| Crystal | Space group | Case | Method | Remark | Result |
|---|---|---|---|---|---|
| hafnium gold indium nitride Hf4AuInN2 | No. 187 | - | DFT-r2SCAN | - | E_hull 43 meV atom⁻¹; cohesive energy per atom 6.27 eV/atom; DOS at the Fermi level 0.31 per eV per atom; band-structure Sommerfeld coefficient γ_band 5.76 mJ/(mol K²); volumetric mass density 13.41 g cm⁻³; formation energy E_f calculated with spin–orbit coupling (SOC) -1.175 eV/atom |
| Cr5Se6S2 | No. 164 | - | DFT-r2SCAN | - | E_hull 41 meV atom⁻¹; cohesive energy per atom 3.78 eV/atom; DOS at the Fermi level 0.28 per eV per atom; band-structure Sommerfeld coefficient γ_band 8.6 mJ/(mol K²); volumetric mass density 5.13 g cm⁻³ |
| Nb3SeS8 | C2/m | - | PBEsol+DMFT | - | electronic specific-heat coefficient γ 21.65 mJ/(mol K²) |
| La-Pt-Ga compound LaPt3Ga2 | No. 191 | - | DFT-r2SCAN | - | E_hull 0.0 meV atom⁻¹; cohesive energy per atom 5.45 eV/atom; DOS at the Fermi level 0.31 per eV per atom; band-structure Sommerfeld coefficient γ_band 4.32 mJ/(mol K²); volumetric mass density 13.06 g cm⁻³; formation energy E_f calculated with spin–orbit coupling (SOC) -0.988 eV/atom |
| Sr-Co-Ga compound SrCoGa | No. 129 | - | r2SCAN+rVV10 | - | E_hull 150 meV atom⁻¹; cohesive energy per atom 3.51 eV/atom; DOS at the Fermi level 0.72 per eV per atom; band-structure Sommerfeld coefficient γ_band 5.07 mJ/(mol K²); volumetric mass density 5.31 g cm⁻³ |
| Sc5Ge2Te2 | Cmce | - | DFT-r2SCAN | - | E_hull 30 meV atom⁻¹; cohesive energy per atom 4.70 eV/atom; DOS at the Fermi level 0.68 per eV per atom; band-structure Sommerfeld coefficient γ_band 14.40 mJ/(mol K²); volumetric mass density 5.25 g cm⁻³; formation energy E_f calculated with spin–orbit coupling (SOC) -1.094 eV/atom |
| Y-Pt-In compound Y5Pt2In | No. 140 | - | DFT-r2SCAN | - | E_hull 4 meV atom⁻¹; cohesive energy per atom 5.21 eV/atom; DOS at the Fermi level 0.99 per eV per atom; band-structure Sommerfeld coefficient γ_band 18.72 mJ/(mol K²); volumetric mass density 7.57 g cm⁻³; formation energy E_f calculated with spin–orbit coupling (SOC) -0.912 eV/atom |
| CaCo2As2 | P-3m1 | - | PBEsol+DMFT | - | electronic specific-heat coefficient γ 14.430 mJ/(mol K²) |
| barium phosphide BaP15 | No. 2 | - | r2SCAN+rVV10 | - | vibrational entropy S_vib at T = 50 K 45 J/(mol K); vibrational entropy S_vib at T = 100 K 125 J/(mol K); vibrational entropy S_vib at T = 200 K 283 J/(mol K); vibrational entropy S_vib at T = 298 K 410 J/(mol K); vibrational entropy S_vib at T = 600 K 666 J/(mol K); vibrational entropy S_vib at T = 1000 K 864 J/(mol K) |
| Mg-Ta-Co compound MgTaCo4 | No. 216 | - | DFT-r2SCAN | - | E_hull 46 meV atom⁻¹; cohesive energy per atom 4.79 eV/atom; DOS at the Fermi level 0.99 per eV per atom; band-structure Sommerfeld coefficient γ_band 13.98 mJ/(mol K²); volumetric mass density 9.59 g cm⁻³; formation energy E_f calculated with spin–orbit coupling (SOC) -0.025 eV/atom |
| zirconium gold germanide Zr4AuGe | No. 124 | - | DFT-r2SCAN | - | E_hull 48 meV atom⁻¹; cohesive energy per atom 5.59 eV/atom; DOS at the Fermi level 0.93 per eV per atom; band-structure Sommerfeld coefficient γ_band 13.20 mJ/(mol K²); volumetric mass density 8.50 g cm⁻³; formation energy E_f calculated with spin–orbit coupling (SOC) -0.602 eV/atom |
| cesium potassium osmium bromide CsK2OsBr8 | No. 10 | - | r2SCAN+rVV10 | - | E_hull 44 meV atom⁻¹; cohesive energy per atom 3.03 eV/atom; DOS at the Fermi level 0.13 per eV per atom; band-structure Sommerfeld coefficient γ_band 3.7 mJ/(mol K²); volumetric mass density 4.58 g cm⁻³; formation energy E_f calculated with spin–orbit coupling (SOC) -1.117 eV/atom |
| amorphous La37Hf34Al29 oxide | - | - | r2SCAN+rVV10 | a learned potential made the glass | vibrational entropy at 300 K 2.51 k_B per atom; E_ZPE 67.1 meV atom⁻¹ |
| strontium nickel germanide SrNi2Ge2 | No. 139 | (101) surface, film thickness 3.8 Å | PBEsol+DMFT | - | electronic specific-heat coefficient γ 4.740 mJ/(mol K²) |
| magnesium titanium nitride MgTi5N6 | No. 12 | - | PBEsol+DMFT at 600 K with a fixed double counting | - | smaller of the magnetic-ion shares of the valence and conduction band edge states in DMFT, taken as 0 when no gap exists or a wide band sets it 0.00 %; electronic heat capacity coefficient by DMFT 12 mJ/(mol K²) |
| tantalum molybdenum silicide TaMoSi | No. 62 | (100) surface, film thickness 3.4 Å | PBEsol+DMFT | - | electronic specific-heat coefficient γ 5.031 mJ/(mol K²) |